DFT results

At the DFT (r2SCAN) level, As1 Ge4 Te3 Ti4 (P4mm) shows an energy of formation of -0.6 eV/atom.

At the DFT (r2SCAN) level, HfTi2C3 (Immm) shows an energy of formation of -1.0 eV/atom.

According to DFT (r2SCAN), Cl2 I2 Mg1 Rb2 (I4/mmm) has an energy of formation of -1.9 eV/atom.

According to OFR2, Ca1 H4 Na1 Rb1 (I4mm) has an energy of formation of -0.3 eV/atom.

According to r²SCAN+rVV10, NbSeO5 (P1) has an energy of formation of -1.7 eV/atom.

At the DFT-PBEsol level, Be1 Cu2 Se3 Si1 Te1 (P1) (P1 order with 50% unlike pairs) shows an energy of formation of -0.2 eV/atom.

At the DFT (r2SCAN) level, V4MoMn3 (P4/mmm) shows an energy of formation of -0.2 eV/atom.

According to r²SCAN+D3, A15 triniobium germanide (Pm-3n) has an energy of formation of -0.4 eV/atom.

According to r²SCAN+rVV10, Ba2 Cd1 Se3 (Pnma) has an energy of formation of -1.9 eV/atom.

According to r²SCAN+rVV10, C16H20CoO10 (P-1) has an energy of formation of -0.5 eV/atom.

According to DFT (r2SCAN), K2 O7 Se2 (C2/c) has an energy of formation of -1.2 eV/atom.

At the DFT (r2SCAN) level, Cu2 S2 Se2 Sn1 Zn1 (Fmm2) shows an energy of formation of -0.5 eV/atom.

According to DFT (LDA), Nb2 S1 Se1 Te2 (P3m1) (remark: doubtful: it includes the strain energy of another functional's geometry) has an energy of formation of -0.7 eV/atom.

According to r²SCAN+rVV10, Au1 Bi8 Ir3 (R-3) has an energy of formation of 0.0 eV/atom.

According to DFT (r2SCAN), CaMgAgSn2 (I-4m2) has an energy of formation of -0.4 eV/atom.

At the DFT (r2SCAN) level, In3 Sc3 Zn2 (P-62m) shows an energy of formation of -0.5 eV/atom.

At the DFT (r2SCAN) level, Al2 Co3 Ga2 (R-3m) shows an energy of formation of -0.3 eV/atom.

According to PET-OMat-S (machine-learned potential), rock-salt YS (Fm-3m) has an energy of formation of -2.0 eV/atom.

At the r²SCAN+U+rVV10 level, PbFe7(SO4)8(OH)7·H2O (P1) shows an energy of formation of -1.5 eV/atom.

At the DFT (r2SCAN) level, Sr2Pt4ZnAs3 (P-4m2) shows an energy of formation of -0.8 eV/atom.

At the r²SCAN+rVV10 level, Ca1 In2 Mg3 (C2/m) shows an energy of formation of -0.3 eV/atom.

According to DFT (r2SCAN), In1 Sr2 (P-62m) has an energy of formation of -0.4 eV/atom.

According to hybrid DFT (HSE06), Nb22 Ta1 Ti1 (C2/m) (remark: doubtful: it includes the strain energy of another functional's geometry) has an energy of formation of 0.0 eV/atom.

At the r²SCAN+rVV10 level, Ba2 Bi1 Sb1 Zn1 (Cmc2$_1$) shows an energy of formation of -0.9 eV/atom.